DFT results

Sr2YFe2AlO7 (Ima2) was studied in r2SCAN+U, where its conduction-band effective mass equals 0.71 m0.

Within r2SCAN+rVV10 with HSE06 band edges, the v_Se defect in ordered BaSe0.8S0.2 (Immm) (Wyckoff 4j, (x, y, z) = (0.5, 0, 0.3), defect E_f minimized over growth conditions) (remark: further charges may be stable) is found to have an energy of defect formation with the Fermi level at the gap centre of -1.05 eV.